Simulation summary

Q: What does r2SCAN+rVV10 give for C40 TaSi2 (space group P6222)?
A: The unit cell volume is 129.1 Å³ and the number of formula units Z is 3.

Task: estimate the rMS-RPBEl result for antifluorite rubidium(I) oxide.
Answer: cell volume 342.2 Å³ and number of atoms in the cell 12

Task: estimate the PBEsol result for ordered Mg₀.₂₅Cd₀.₇₅Te₀.₅S₀.₂₅Se₀.₂₅ (space group Pm, No. 6).
Answer: unit cell volume (8 atoms) 237.1 Å³

Task: estimate the PBE result for Li3Sn (space group P63/mmc).
Answer: unit-cell volume (Z = 2) 163.0 Å³ and volume per atom 20.37 Å³

Q: What does HSE06 give for Sr6In2O (space group Fm-3m)?
A: The conventional cell volume is 1232 Å³ and the number of formula units Z is 4.

Q: What does LDA give for orthorhombic molybdenum hemicarbide?
A: The volume of the conventional unit cell (Z = 4) is 144.1 Å³ and the volume per atom is 12.01 Å³.

Q: What does r2SCAN give for Li₃MnO₃ (space group P4₂/mnm, No. 136)?
A: The volume of the unit cell is 275.5 Å³ and the number of formula units Z is 4.

Task: estimate the r2SCAN+D4 result for C4OS5 (space group Pc).
Answer: conventional cell volume (Z = 2) 364.5 Å³ and volume per atom 18.23 Å³

Q: What does r2SCAN give for Ba₄ZnSn₂WO₁₂ (space group P4/mmm, No. 123)?
A: The conventional cell volume is 278.0 Å³, the number of atoms in the cell is 20 and the volume per atom is 13.90 Å³.

Q: What does PET-OMat-S (machine-learned potential) give for zincblende gallium monoarsenide?
A: The cell volume V is 190.6 Å³ and the number of formula units Z is 4.

Task: estimate the SevenNet-0 (machine-learned potential) result for CsRbTe (space group P4/nmm, No. 129).
Answer: volume of the unit cell 340.4 Å³ and number of atoms in the cell 6

Q: What does r2SCAN give for NbMoGa (space group I4mm, No. 107)?
A: The unit-cell volume is 97.38 Å³ and the number of formula units Z is 2.

Task: estimate the HSE06 result for YTaN₂O (space group Pmc2₁, No. 26).
Answer: volume of the unit cell 129.6 Å³, number of formula units Z 2 and volume per atom 12.96 Å³

Task: estimate the PBEsol+SOC result for Ca₃Nb₃Ir₆AlZn₂ (space group F222, No. 22).
Answer: cell volume 1127 Å³ and number of formula units Z 4

Q: What does r2SCAN-L give for Ta₄Pd (space group Fmmm, No. 69)?
A: The volume of the conventional unit cell is 350.9 Å³ and the number of formula units Z is 4.

Task: estimate the SevenNet-l3i5+D3(BJ) (machine-learned potential) result for ordered Sn₀.₂₅Ge₀.₇₅SeS (space group P1, No. 1).
Answer: volume of the unit cell (12 atoms) 307.8 Å³

Task: estimate the PBEsol result for Cs2CaZn2Te4 (space group C2/m).
Answer: unit cell volume 620.7 Å³ and number of atoms in the cell 18

Task: estimate the PBEsol result for Sr₂Re₂O₉ (space group P4/nmm, No. 129).
Answer: unit cell volume 388.2 Å³, number of atoms in the cell 26 and volume per atom 14.93 Å³

Q: What does r2SCAN+rVV10 give for Mo₄C₁₅O₃N₄Cl₈ (space group Amm2, No. 38)?
A: The volume of the unit cell (Z = 2) is 947.2 Å³ and the volume per atom is 13.93 Å³.

Task: estimate the rev-vdW-DF2 result for Mo2STe3 (space group P-3m1).
Answer: cell volume V 279.5 Å³ and number of formula units Z 2

Task: estimate the PBE+D3(BJ) result for ordered NbMoS₁.₅SeTe₁.₅ (space group Pm, No. 6).
Answer: unit cell volume (12 atoms) 251.8 Å³ and volume per atom 20.98 Å³

Q: What does PBEsol+D3(BJ) give for ordered AlP₀.₆As₀.₄ (space group R3m, No. 160)?
A: The cell volume (hexagonal axes, 30 atoms) is 635.2 Å³.

Task: estimate the r2SCAN result for Li₂HF (space group P3m1, No. 156).
Answer: unit-cell volume (8 atoms) 78.88 Å³

Q: What does r2SCAN+rVV10 give for Mg2ScTaO6 (space group R3)?
A: The conventional cell volume (hexagonal axes) is 326.7 Å³ and the number of atoms in the cell is 30.